Compound  Symmetry  Method  Plasma frequency [eV]  Rms Fermi velocity [×10⁵ m/s]  Resistivity times mean free path [×10⁻¹⁶ Ω m²]  Lowest plasma frequency [eV]  Highest plasma frequency [eV]  Resistivity times mean free path along best axis [×10⁻¹⁶ Ω m²]
Hf2NbFe5B2  P4/mbm  r²SCAN  1.79  2.80  46.8  1.69  1.97  43.1
Hf6NiSb2 (hafnium nickel antimonide)  P-62m  r²SCAN  3.33  3.98  18.2  1.37  5.44  6.96
CoUSe3 (cobalt uranium selenide)  Pnma  r²SCAN  0.89  1.49  99.8  0.74  0.97  83.1